Computed values

orthorhombic Ca2Si by diffusion Monte Carlo on cohesion (with LDA's fixed nodes, against r2SCAN) → correction by diffusion Monte Carlo to the cohesive energy -0.25 eV per atom